First-principles data

## tetragonal AcVO4 (space group I41/a), Si_V defect
r²SCAN, against HSE06's band edges results
defect acceptor level above the valence band edge: 1.50 eV
distance of the deepest charge transition level from the closer band edge: 1.50 eV

## rhombohedral Sb2Te3 (space group R-3m), Zn_Sb defect
a hydrogen-like model (on r²SCAN+rVV10's band mass) results
remark: a hydrogen-like estimate
defect acceptor level above the valence band edge: 0.00 eV
distance of the deepest charge transition level from the closer band edge: 0.00 eV

## rhombohedral Ga7Te10 (space group R32), Co_Ga defect
r²SCAN+rVV10, against HSE06's band edges results
defect acceptor level above the valence band edge: 0.51 eV
distance of the deepest charge transition level from the closer band edge: 0.51 eV
defect-related photoluminescence (PL) peak energy: 0.53 eV
classical energy barrier to non-radiative capture at the defect: 0.13 eV

## orthorhombic Ca4Bi6O13 (space group Amm2), Li_i defect
r²SCAN, against HSE06's band edges results
remark: with a trapped carrier that spread in a larger cell
defect acceptor level above the valence band edge: 2.82 eV